Simulation summary

AgCd$_2$InS$_4$ (#121), P = 3 GPa / HSE06 / lattice constant a: 5.816 Å / lattice constant c: 11.36 Å / density: 4.976 g/cm³ / mean distance to the nearest neighbour: 2.472 Å / shortest distance from Ag to its first shell of neighbours: 2.530 Å / longest distance from Ag to its first shell of neighbours: 2.530 Å
CsLu$_2$F$_7$ (#65) / r²SCAN / electron effective mass: 0.54 m_e
P-62m SrP(10-10) on C2/c BiVO4(11-1) / r2SCAN+rVV10 with HSE06 band edges / valence offset (film less substrate): 2.20 eV / conduction offset (film less substrate): 0.199 eV
TiSn$_7$O$_{16}$ (#5) / HSE06 / density: 6.759 g/cm³ / mean distance to the nearest neighbour: 2.005 Å / lattice constant a: 9.413 Å / lattice constant b: 11.43 Å / lattice constant c: 6.991 Å / β of the conventional cell: 132.1 °
RbKSiOSeS (#2) / HSE06 / calculated band gap: 4.08 eV
Ag$_3$Ir$_5$S$_9$ (#162) / HSE06 / magnetic moment: 0.00 μB/atom
PtAg$_2$Au (#166) / r²SCAN / shear modulus: 42.1 GPa / Young's modulus: 116 GPa / Poisson ratio: 0.37 / density: 15.2 g/cm³ / hydrostatic bulk modulus: 153 GPa / universal anisotropy index: 1.3
Nb$_2$SiSSe (#156) / PBEsol+DMFT / largest lasting moment of a d shell in the paramagnet: 0.123 μB / largest instantaneous moment of a d shell: 1.718 μB / mass enhancement of the quasiparticles: 1.090
LiSr$_2$Ge$_3$ (#69) / HSE06 + SOC / undoped conductivity over relaxation time (300 K): 47 ×10¹⁸ per Ω m s / undoped conductivity over relaxation time (600 K): 48 ×10¹⁸ per Ω m s / undoped conductivity over relaxation time (900 K): 50 ×10¹⁸ per Ω m s
Na$_3$Dy$_3$PaS$_8$ (#166) / r²SCAN / hole mass (in the ab plane): 38 m_e
CdPb2Se3 (P-3m1) / GGA-PBEsol / hole mass (harmonic mean over directions): 0.306 m_e / shear modulus (Hill average): 23.62 GPa / Young's modulus (Hill average): 62.56 GPa / elastic constant C11: 88.00 GPa / elastic constant C12: 43.87 GPa
RhCuAgZn (#216) / r²SCAN / mean Bader charge (Rh): -0.46 e / mean Bader charge (Cu): 0.15 e / mean Bader charge (Ag): -0.12 e / mean Bader charge (Zn): 0.43 e